DFT results

At the r²SCAN level, Ni8As2P in C2/m shows a CIE L* of 78, an a* (CIELAB colour) of 2, a b* value of 8 and a C* (CIELAB color) of 8.

At the r²SCAN level, Sc2Ba2O5 in P4/mbm shows a compression modulus of 111 GPa.

According to r²SCAN, PtGeTe in P213 (remark: without LO-TO splitting) has a highest optical phonon frequency at Γ of 219 cm^-1.

According to r²SCAN, ZrSrN2 in R-3m has a peak center of the strongest Raman line of 598 cm^-1, a percent of the area under the Raman spectrum due to the strongest band of 62, a scattering efficiency of the strongest Raman line of 830 ×10⁻⁹ per cm per sr, a Raman efficiency (total) of 1300 ×10⁻⁹ per cm per sr and a mean ε∞ of 9.07.